SnGeSi2O8 (Pm, No. 6) by rigid-ion Morse (force field) -> unit cell volume 113.5 Å³, number of formula units Z 1
CuNi2Ru2 (C2/m, No. 12) by MACE-MPA-0 (machine-learned potential) -> unit-cell volume (Z = 2) 124.7 Å³
MnK3F6 (P21/c, No. 14) by r²SCAN+U -> volume of the conventional unit cell 330.2 Å³, number of formula units Z 2
2H-Ge by GFN1-xTB (tight binding) -> conventional cell volume 97.38 Å³, number of atoms in the cell 4